DFT results

tetragonal BaGe$_{2}$P$_{2}$ (space group No. 105), neutral vacant Ge site, 4e site (0.17, 0.5, 0.62), under Ge-rich conditions; r²SCAN (remark: ends as P on Ge's site beside a vacancy of P); change of net moment: 0.0 μB
HgCdTe2 (space group P-4m2), neutral Te vacancy, Te-rich; r2SCAN+rVV10; change of net moment: 0.0 μB
NaFe3(SO4)2(OH)6 (space group C2), neutral Fe vacancy, site 4c at 0.25 0.73 1.0, Fe-rich; r2SCAN+U; change of net moment: 2 μB
1T-PtS2 (space group P-3m1), neutral Pt vacancy, Pt-rich; r2SCAN+rVV10; change of net moment: 0.0 μB
orthorhombic MoBa$_{3}$N$_{4}$ (space group No. 61), neutral vacant Mo site, in the molybdenum-rich limit; r²SCAN; change of net moment: 0.0 μB
orthorhombic Mn$_{2}$YO$_{5}$ (space group No. 55), neutral vacant Y site, in the yttrium-rich limit; r2SCAN+U; change of net moment: 3 μB
titanite-type TaAlCaO$_{5}$, neutral vacant Ca site, in the calcium-rich limit; r²SCAN; change of net moment: 0.0 μB
triclinic VMnBiO$_{5}$ (space group No. 2), neutral vacant O site, 2i, frac. coords. 0.26 1.0 0.05, μ_O at the O-rich limit; r2SCAN+U; change of net moment: 0.0 μB
orthorhombic La$_{2}$Si$_{4}$CN$_{6}$ (space group No. 62), neutral vacant C site, in the carbon-rich limit; r²SCAN (remark: Another defect let the crystal relax to a form that is 2 meV per atom lower, so the crystal is unstable at 0 K, and these numbers are for the undistorted form); change of net moment: 0.0 μB
monoclinic V$_{2}$CrS$_{4}$ (space group No. 12), neutral vacant vanadium site, in the vanadium-rich limit; r²SCAN; change of net moment: 1.9 μB
Ca2SnO4 (space group Pbam), neutral Sn vacancy, Sn-rich; r²SCAN; change of net moment: 0.0 μB
nickel(II) orthosilicate olivine, neutral vacant Ni site, Wyckoff position 4a at (0, 0, 0), Ni-rich limit; r2SCAN+U; change of net moment: 4 μB
tetragonal In$_{2}$GeS (space group No. 122), neutral vacant S site, in the sulfur-rich limit; r2SCAN+rVV10; change of net moment: 0.0 μB
cubic NiMg$_{3}$O$_{4}$ (space group No. 221), neutral vacant O site, Wyck. 3d, frac. coords [0.5, 0, 0], O-rich regime; r2SCAN+U; change of net moment: 0.0 μB
perovskite CrInO$_{3}$, neutral vacant O site, 4c site (0.44, 0.25, 0.63), under O-rich conditions; r2SCAN+U; change of net moment: 0.0 μB
monoclinic Mo$_{2}$Ba$_{5}$O$_{10}$ (space group No. 9), neutral vacant O site, Wyckoff position 4a at (0.43, 0.43, 0.36), O-rich limit; r2SCAN+U; change of net moment: 0.0 μB